Calculations on cobaltite (CoAsS) (at 600 kelvin) with r²SCAN yield a cubic forces at classical thermal displacements percent of harmonic of 15, a four phonon percent of heat carrying phonons scattering of 6 and a tunnelling percent of conductivity of 1.